crystal	functional	remark	result
β-Al1.5In0.25Ga0.25O3/β-Al0.5In0.5GaO3 heterostructure on β-Ga2O3(010)	a dielectric-dependent hybrid + spin-orbit coupling	-	conduction-band edge of β-Al0.5In0.5GaO3 above that of β-Al1.5In0.25Ga0.25O3 -1.083 eV; theoretical band gap of β-Al1.5In0.25Ga0.25O3 6.176 eV; theoretical band gap of β-Al0.5In0.5GaO3 4.691 eV
β-Al0.5In0.25Ga1.25O3/β-Al1.25In0.25Ga0.5O3 heterostructure on β-Ga2O3(−201)	a dielectric-dependent hybrid + spin-orbit coupling	-	conduction-band edge of β-Al1.25In0.25Ga0.5O3 above that of β-Al0.5In0.25Ga1.25O3 0.479 eV; theoretical band gap of β-Al0.5In0.25Ga1.25O3 5.183 eV; theoretical band gap of β-Al1.25In0.25Ga0.5O3 5.958 eV
In0.4375Al0.5625As0.4375P0.5625/In0.75Al0.25P heterostructure on GaAs(001)	HSE06 + spin-orbit coupling	-	conduction-band edge of In0.75Al0.25P above that of In0.4375Al0.5625As0.4375P0.5625 -0.0327 eV; valence-band edge of In0.4375Al0.5625As0.4375P0.5625 above that of In0.75Al0.25P 0.0310 eV; theoretical band gap of In0.4375Al0.5625As0.4375P0.5625 2.00 eV; theoretical band gap of In0.75Al0.25P 2.00 eV
PbZrO3/LaInO3 heterostructure on PbZrO3(001)	a dielectric-dependent hybrid + spin-orbit coupling	this method failed a lab check: barrier for electrons	conduction-band edge of LaInO3 above that of PbZrO3 0.615 eV
InP/GaAs0.5625Sb0.4375 heterostructure on InP(110)	HSE06 + spin-orbit coupling	-	conduction-band edge of GaAs0.5625Sb0.4375 above that of InP 0.073 eV; valence-band edge of InP above that of GaAs0.5625Sb0.4375 -0.805 eV; theoretical band gap of InP 1.384 eV; theoretical band gap of GaAs0.5625Sb0.4375 0.653 eV
Hg0.1875Mg0.8125Se/MgS0.5625Te0.4375 on GaSb(001)	HSE06 + spin-orbit coupling	-	conduction-band edge of MgS0.5625Te0.4375 above that of Hg0.1875Mg0.8125Se 0.970 eV; valence-band edge of Hg0.1875Mg0.8125Se above that of MgS0.5625Te0.4375 -0.381 eV; theoretical band gap of Hg0.1875Mg0.8125Se 2.350 eV; theoretical band gap of MgS0.5625Te0.4375 2.939 eV
Si0.875Ge0.125/Si0.78125Ge0.21875 heterostructure on Si0.25Ge0.75(001)	HSE06 + spin-orbit coupling	-	conduction-band edge of Si0.78125Ge0.21875 above that of Si0.875Ge0.125 0.0833 eV; valence-band edge of Si0.875Ge0.125 above that of Si0.78125Ge0.21875 -0.0404 eV; theoretical band gap of Si0.875Ge0.125 0.662 eV; theoretical band gap of Si0.78125Ge0.21875 0.705 eV
β-In0.25Ga1.75O3/β-Ga2O3 heterostructure on β-Ga2O3(−201)	a dielectric-dependent hybrid + spin-orbit coupling	-	conduction-band edge of β-Ga2O3 above that of β-In0.25Ga1.75O3 0.0345 eV; theoretical band gap of β-In0.25Ga1.75O3 4.87 eV; theoretical band gap of β-Ga2O3 5.05 eV